r²SCAN+rVV10 predicts that the rubidium gadolinium cadmium selenide RbGdCdSe3 (Cmcm) has an electron effective mass along c of 19 m0 and an effective electron mass in the a direction of 29 m0.

r²SCAN gives Cd2P6O17 (P21/c) a me* (10° from c*) of 0.51 m0, an electron effective mass along [010] of 0.56 m0 and a me* (10° from [100]) of 0.60 m0.

r²SCAN+rVV10 gives C30H28Co2N6O10 (P-1) an electron effective mass along [010] of 48 m0.

r²SCAN gives the barium iridium oxide Ba5Ir2O9 (P321) an electron effective mass along c of 2.0 m0.